First-principles data

compound & space group & case & method & remark & result \\
\hline
LiYSe2 & R-3m & - & r²SCAN+rVV10 & - & volume per atom 22.8 Å³/atom \\
Ca8Si19O40F12 & P2 & - & DFT-r2SCAN & without LO-TO splitting & highest-frequency Γ mode without LO–TO splitting 1224 cm⁻¹ \\
AlBNP & R3m & under +1.5% shear between [1-100] and [0001] & PBEsol on HSE06 bands + spin-orbit coupling & doubtful & isotropically averaged hole mobility (T = 300 K) 167.0 cm²/Vs \\
BiCdS2Br & C2/m & - & DFT-r2SCAN & - & volumetric mass density 6.08 g cm⁻³; decomposition energy ΔE_d (compound minus competing phases) -7 meV/atom; cohesion energy 2.83 eV per atom \\
TiTaCrB6 & P-6m2 & - & DFT-r2SCAN & - & volume per atom 8.6 Å³/atom \\
antifluorite dipotassium selenide & - & - & DFT-PBE & - & calculated minimum direct band gap 2.197 eV \\
In3Cr4F12 & R-3m & - & r²SCAN+U & - & volumetric mass density 4.57 g cm⁻³; decomposition energy ΔE_d (compound minus competing phases) 121 meV/atom \\
hexagonal close-packed yttrium & - & under an applied pressure of 4.5 GPa & DFT-PBEsol & - & ρ_0λ within the basal plane 12.19 10⁻¹⁶ Ω m²; bulk resistivity × MFP, c direction 5.446 10⁻¹⁶ Ω m² \\
α-lithium aluminium oxide & R-3m & - & DFT-PBEsol & - & compression modulus 148 GPa \\
CsCaH3 & Pm-3m & - & DFT-PBEsol & - & VRH shear modulus G 20.73 GPa; E_Hill 48.83 GPa; C11 54.47 GPa; C12 10.66 GPa; C44 19.98 GPa \\
B3 aluminium arsenide & - & -3% uniaxial deformation along [111], cell otherwise fixed & GFN1-xTB (tight binding) & - & strain energy 7.543 meV/atom; uniaxial tensile stress (negative in compression) -3.751 GPa \\
Zn2Pt3O8 & C2/m & temperature: 300 & DFT-r2SCAN & - & largest principal value of the r2SCAN BTE lattice thermal conductivity tensor at 300 K 47.68 W/m·K; κ_lat along the lowest-conductivity axis (T = 300 K, r²SCAN) 7.77 W/m·K; lattice thermal conductivity anisotropy κ_max/κ_min at 300 K (r2SCAN) 6.1; lattice contribution to the thermal conductivity at 300 K (directional average, single isotope per element, r2SCAN + BTE) 32.94 W/m·K; r2SCAN average phonon linewidth-to-frequency ratio at 300 K 0.8 %; proportion of heat-carrying phonon scattering due to four-phonon interactions in an r2SCAN BTE calculation at 300 K 6 % \\